Simulation summary

Formula, Symmetry, Functional, Result
NaOsO4, I4_1/a, DFT-r2SCAN, field gradient Vzz (Na) 0.25 ×10²¹ V/m²; field gradient's asymmetry (Na) 0.00; quadrupole coupling size (Na) 0.620 MHz; highest NQR line (Na) 0.310 MHz; field gradient Vzz (O) 7.17 ×10²¹ V/m²; field gradient's asymmetry (O) 0.79
NaCa2InCl8, P2/m, r2SCAN+rVV10, distance to the next valence band 0.04 eV